Within r²SCAN+rVV10, ordered Ba0.2Sr0.8S (Immm) is found to have a hole effective mass along the b axis of 0.61 m₀, a hole effective mass along c of 1.2 m₀ and a hole effective mass along the a axis of 1.2 m₀.